Simulation summary

[r2SCAN+U] CoKNaO3 in C2/c, no. 15: electron band mass = 2.40 m0